PBEsol, with HSE06's band energies predicts that cubic GaP has an ambipolar mobility of 304 cm² V⁻¹ s⁻¹.